DFT results

r2SCAN predicts that Ti4ZnSnN2 (P-6m2) has a field gradient Vzz (N) of -0.02 ×10²¹ V/m².

r2SCAN gives tetragonal ordered K0.5Li0.5O (P4/nmm, No. 129) a volume of 12.8 Å³ per atom.

HSE06 predicts that trigonal CrPaZrO6 (P-31c, No. 163) has a sizes of the largest moments within atomic spheres (Cr) of 2.57 μB.

r²SCAN+U+rVV10 shifted to the HSE06 gap gives HgMn5Cl12 (C2/m) a refractive index at long wavelengths of 1.85, an electronic permittivity of 3.44, a refractive index at 589 nm of 1.89, a birefringence at long wavelengths of 0.053, a birefringence at 589 nm of 0.058 and a Abbe number of 34.